At the GW (G0W0@r2SCAN) level, InLiO8Rh4 (F-43m, no. 216) shows a quasi-particle pole strength at the valence band top of 0.71 and a quasiparticle renormalization factor Z at the CBM of 0.76.

At the GW (G0W0@r2SCAN) level, Ca3Co2O6 (C2/c) shows a quasi-particle pole strength at the valence band top of 0.64 and a quasiparticle renormalization factor Z at the CBM of 0.60.

According to GW (G0W0@r2SCAN), ZnO (F-43m) has a quasi-particle pole strength at the valence band top of 0.75 and a quasiparticle renormalization factor Z at the CBM of 0.81.

According to GW (G0W0@r2SCAN), Cu2MgO4 (I41/a, no. 88) has a quasi-particle pole strength at the valence band top of 0.66 and a quasiparticle renormalization factor Z at the CBM of 0.67.

At the GW (G0W0@r2SCAN) level, ordered AgInTe0.5S1.5 (C2, no. 5) shows a quasi-particle pole strength at the valence band top of 0.74 and a quasiparticle renormalization factor Z at the CBM of 0.78.